First-principles data

| Compound | Symmetry | Functional | Result |
|---|---|---|---|
| PdCoSi2Ge2 | R-3m, #166 | PBEsol | unit cell volume (hexagonal axes, Z = 3) 270.6 Å³; volume per atom 15.03 Å³ |
| Zn2Pd8Mn | Immm, #71 | r2SCAN | conventional cell volume (22 atoms) 330.2 Å³ |